Simulation summary

Sc₆PS₂ [C2/m, monoclinic] was studied in DFT-r2SCAN, where its net magnetic moment equals 0.00 μB/formula unit.
AgCo₂ [P-3m1, trigonal] was studied in DFT-PBEsol (remark: another spin order may be lower), where its net moment equals 3.26 μB/formula unit.
Within DFT-r2SCAN, Bi₈Mn₄Mg₃ScCs₄ [P4₂/mmc, tetragonal] is found to have a total spin moment per formula unit of 17.0 μB.
Within DFT-r2SCAN, CuFe₂Sc₅ [I4/mcm, tetragonal] is found to have a total spin moment of 1.47 μB per formula unit.
Hf3BeB5 [P-62m] was studied in DFT-PBEsol, where its magnetic moment equals 0.00 μB per formula unit.
KZn₃C₄O₁₂ [R32, rhombohedral] was studied in DFT-r2SCAN, where its magnetic moment equals 1.0 μB per formula unit.
Sr2VRuO6 [P-1] was studied in PBE+U (remark: another spin order may be lower), where its net moment equals 1.0 μB/formula unit.
Within DFT-PBEsol, Ag₂PtIr [Pmm2, orthorhombic] is found to have a magnetic moment per formula unit of 0.19 μB.
InFe₄Zr [F-43m, cubic] was studied in DFT-r2SCAN, where its net moment equals 8.8 μB/formula unit.
CuCl₂ [R-3m, rhombohedral] was studied in PBE+D3(BJ) (remark: another spin order may be lower), where its net magnetisation per formula unit equals 1.00 Bohr magnetons.
Within HSEsol, TiCu₃CsSe₄ [P2₁/m, monoclinic] is found to have a net magnetic moment of 0.00 μB per formula unit.
OsReY [P3m1, trigonal] was studied in DFT-r2SCAN, where its net magnetic moment equals 0.00 μB/formula unit.